{"compound": "hexagonal CeNiGa intermetallic", "space_group": "P-62m, #189", "method": "r2SCAN, harmonic", "top of the phonon spectrum by r2SCAN [cm⁻¹]": 236, "lowest phonon among the waves that double the cell (negative if imaginary) by r2SCAN [cm⁻¹]": 59, "ratio of the lowest phonon gap's upper edge to its lower (1 if there is no gap) by r2SCAN": 1.14, "root-mean-square displacement of Ni along one axis at 0 K by r2SCAN [Å]": 0.04819, "mean frequency of Ni's vibrations by r2SCAN [cm⁻¹]": 134, "mean force constant of Ni by r2SCAN [N/m]": 67}
{"compound": "Ti5C4N", "space_group": "R-3m", "method": "r2SCAN, harmonic", "top of the phonon spectrum by r2SCAN [cm⁻¹]": 745, "lowest phonon among the waves that double the cell (negative if imaginary) by r2SCAN [cm⁻¹]": 81, "ratio of the lowest phonon gap's upper edge to its lower by r2SCAN (1 if there is no gap)": 1.00}